Calculated properties

Crystal; Space group; System; Theory; Remark; Result
K4PbF6; R-3c, rhombohedral; conduction electrons; HSE06 with spin–orbit coupling; The electrons are so heavy that they may hop rather than move in bands, which the calculation assumes; "Seebeck coefficient at 900 K (doping 1e+18 per cm³) -807 μV/K; Seebeck coefficient at 900 K (doping 1e+19 per cm³) -609 μV/K; Seebeck coefficient at 900 K (doping 1e+20 per cm³) -410 μV/K; Seebeck coefficient at 900 K (doping 1e+21 per cm³) -204 μV/K"
TiSe2O5; C2/c; -; r2SCAN+U+rVV10; -; "hole mass (at 6° from c) 1.1 m_e; hole mass (at 6° from the normal to the bc plane) 1.8 m_e; hole mass (along b) 2.3 m_e"